## PtAu (space group P-6m2)
r²SCAN results
density: 19.87 g/cm³
cohesive energy: 4.51 eV/atom
states at Fermi level: 0.447 per eV per atom